Simulation summary

We ran r²SCAN+rVV10 on ε-InSe (P-6m2) and found that its square root of the per-axis mean-square displacement (MSD) of In at 0 K is 0.043 angstrom and its square root of the per-axis mean-square displacement (MSD) of Se at 0 K is 0.045 angstrom.
When the lead titanium oxide PbTiO$_{3}$ (R$\bar{3}$, no. 148) is calculated with r²SCAN+rVV10, the square root of the per-axis mean-square displacement (MSD) of Pb at 0 K is 0.034 angstrom, the square root of the per-axis mean-square displacement (MSD) of Ti at 0 K is 0.044 angstrom and the square root of the per-axis mean-square displacement (MSD) of O at 0 K is 0.059 angstrom.
We ran r²SCAN+rVV10 on the cesium thulium zinc selenide CsTmZnSe$_{3}$ (Cmcm, no. 63) and found that its square root of the per-axis mean-square displacement (MSD) of Cs at 0 K is 0.049 angstrom, its square root of the per-axis mean-square displacement (MSD) of Tm at 0 K is 0.036 angstrom, its square root of the per-axis mean-square displacement (MSD) of Zn at 0 K is 0.048 angstrom and its square root of the per-axis mean-square displacement (MSD) of Se at 0 K is 0.043 angstrom.
When the barium aluminum germanide Ba$_{3}$Al$_{2}$Ge$_{2}$ (Immm, no. 71) is calculated with r2SCAN, the square root of the per-axis mean-square displacement (MSD) of Ba at 0 K is 0.042 angstrom, the square root of the per-axis mean-square displacement (MSD) of Al at 0 K is 0.058 angstrom and the square root of the per-axis mean-square displacement (MSD) of Ge at 0 K is 0.048 angstrom.